First-principles data

When a neutral S vacancy in MgZnSeS in R3m, no. 160 (S-rich limit) is calculated with r2SCAN, the unrelaxed formation energy is 4.84 eV and the change of net moment is 0.0 μB.